{"formula": "URu₂Si₂", "sg": "I4/mmm", "xc": "revTPSS", "remark": "in its own antiferromagnetic order", "total magnetic moment per formula unit [μB]": 0.00}
{"formula": "YSe", "sg": "P-6m2", "xc": "DFT-r2SCAN", "total magnetic moment per formula unit [μB]": 0.87}